Computed values

Q: What does RPBE give for HfMoN2 (P-3m1)?
A: The unit cell volume (Z = 1) is 44.90 Å³ and the volume per atom is 11.22 Å³.

Q: What does r²SCAN+U give for Ca5V3O13 (P-1)?
A: The volume of the conventional unit cell is 571.6 Å³ and the number of atoms in the cell is 42.

Task: estimate the r²SCAN+U result for ZnVCl4 (Pmc21).
Answer: cell volume 290.2 Å³ and number of atoms in the cell 12

Q: What does LAK give for AgSbO3 (silver antimonate) (Fd-3m)?
A: The unit cell volume is 1121 Å³ and the number of formula units Z is 16.

Q: What does r²SCAN give for Na3Ba4O2 (P42/mnm)?
A: The unit cell volume is 758.3 Å³ and the number of formula units Z is 2.

Task: estimate the r²SCAN+rVV10 result for KTiCl3 (Pnma).
Answer: unit cell volume (Z = 4) 495.0 Å³

Q: What does r²SCAN give for Hf6NiSb2 (P-62m)?
A: The unit cell volume is 184.4 Å³ and the number of atoms in the cell is 9.

Task: estimate the PET-OMat-S (machine-learned potential) result for NiAuCuIn (P4222).
Answer: unit-cell volume 243.8 Å³, number of atoms in the cell 16 and volume per atom 15.23 Å³

Q: What does HSE06 give for Cu3NbSeTe3 (R3m)?
A: The conventional cell volume (hexagonal axes, 24 atoms) is 630.2 Å³ and the volume per atom is 26.26 Å³.

Task: estimate the r²SCAN+rVV10 result for Ti2Zr3S4Se6 (P3m1).
Answer: unit cell volume 345.9 Å³, number of formula units Z 1 and volume per atom 23.06 Å³

Task: estimate the PBEsol result for Mg2Ir2Ga3 (C2/m).
Answer: unit cell volume 234.2 Å³ and number of atoms in the cell 14

Task: estimate the HSE06 result for h-TiAl2.
Answer: unit cell volume (Z = 4) 188.2 Å³